According to HSE, indium monobromide (InBr) (Fm3̄m, no. 225) has a cell volume (8 atoms) of 300.4 Å³ and a volume per atom of 37.55 Å³. According to r²SCAN, TiRuPt (P6₃/mmc, no. 194) has a cell volume of 88.60 Å³ and a number of formula units Z of 2. At the PET-MAD-S 1.6 (machine-learned potential) level, ZrSi2CGe2 (P3m1) shows a cell volume (Z = 1) of 100.1 Å³. At the r²SCAN level, Cs₃TlV₂O₈ (P3̄m1, no. 164) shows a cell volume of 263.8 Å³, a number of formula units Z of 1 and a volume per atom of 18.84 Å³. According to r²SCAN, La₆GaGe₂ (Immm, no. 71) has a cell volume of 1110 Å³ and a number of atoms in the cell of 36. At the PET-OMat-S (machine-learned potential) level, Cs₂Li₂BrCl₃ (P4̄m2, no. 115) shows a cell volume (8 atoms) of 247.7 Å³. At the r²SCAN level, KV₃O₇ (Pmmn, no. 59) shows a cell volume of 319.9 Å³ and a number of atoms in the cell of 22. At the r2SCAN+rVV10 level, RbPbNbS4 (P21/m) shows a cell volume of 408.1 Å³ and a number of atoms in the cell of 14.